r2SCAN run on hexagonal niobium hafnium carbide (Nb2HfC) [No. 194] finished: volume = 16.2 Å³ per atom